Calculated properties

## LaIr2Ge2 (space group P4/nmm)
r2SCAN results
unit cell volume: 187.2 Å³
number of atoms in the cell: 10

## HoRh2 (space group Fd-3m)
SCAN results
volume of the conventional unit cell: 408.5 Å³
number of atoms in the cell: 24

## Mg3ZnO4 (space group P4/nmm)
rigid-ion Morse (force field) results
cell volume V: 150.6 Å³
number of atoms in the cell: 16

## Fe4GaAs (space group P-62m)
r2SCAN results
unit-cell volume: 284.4 Å³
number of formula units Z: 3

## MgZn2P2 (space group P-3m1)
r2SCAN results
unit-cell volume: 86.35 Å³
number of formula units Z: 1
volume per atom: 17.27 Å³

## YTi2N (space group Cmmm)
r2SCAN results
volume of the conventional unit cell: 133.2 Å³
number of atoms in the cell: 8

## Ti4TeSe3 (space group P-6m2)
PBE results
unit cell volume: 145.8 Å³
number of formula units Z: 1
volume per atom: 18.23 Å³

## Sn3Ge4S3Se4 (space group R3m)
PET-OMat-S (machine-learned potential) results
unit cell volume (hexagonal axes, 42 atoms): 1028 Å³

## β-V2N (space group P-31m)
HSE06 results
conventional cell volume (9 atoms): 90.70 Å³

## NbCu3 (space group Fm-3m)
MACE-MPA-0 (machine-learned potential) results
unit-cell volume (Z = 4): 217.2 Å³

## tungsten(VI) oxide (space group Cmcm)
PBE+D3(BJ) results
unit-cell volume (16 atoms): 260.7 Å³

## Ga2AlN3 (space group Imm2)
PBEsol results
unit cell volume (Z = 2): 132.8 Å³

## CaMgW2O8 (space group P-4n2)
PBE0 results
volume of the conventional unit cell: 435.4 Å³
number of formula units Z: 2

## MgZn7O8 (space group Cm)
HSE06 results
unit cell volume: 381.4 Å³
number of formula units Z: 2
volume per atom: 11.92 Å³

## In6NP4As (space group R3)
GFN1-xTB (tight binding) results
unit-cell volume (hexagonal axes): 898.0 Å³
number of formula units Z: 3

## TiNb2Pd (space group P4mm)
r2SCAN results
unit cell volume: 67.48 Å³
number of formula units Z: 1

## Ti3Ga2 (space group P4/mbm)
r2SCAN results
volume of the conventional unit cell: 164.6 Å³
number of atoms in the cell: 10

## Y5C (space group C2/m)
HSE06 results
unit cell volume: 341.3 Å³
number of atoms in the cell: 12
volume per atom: 28.44 Å³

## LiSn2Br6 (space group Pnnm)
r2SCAN+rVV10 results
cell volume V: 550.6 Å³
number of atoms in the cell: 18
volume per atom: 30.59 Å³

## Mg2Pd3Ga (space group P-3m1)
PBEsol+SOC results
unit cell volume: 89.74 Å³
number of atoms in the cell: 6
volume per atom: 14.96 Å³

## Sc2ZrTiAu8 (space group I4/mmm)
HSE06 results
unit cell volume: 434.0 Å³
number of formula units Z: 2

## Hf3Ta2Co2 (space group C2/m)
r2SCAN results
unit cell volume (Z = 2): 243.2 Å³
volume per atom: 17.37 Å³

## TiVC2 (space group R-3m)
LDA results
cell volume (hexagonal axes): 109.1 Å³
number of formula units Z: 3

## Mg2PbHg4S7 (space group R3m)
PET-OMat-S (machine-learned potential) results
unit cell volume (hexagonal axes): 1131 Å³
number of atoms in the cell: 42
volume per atom: 26.94 Å³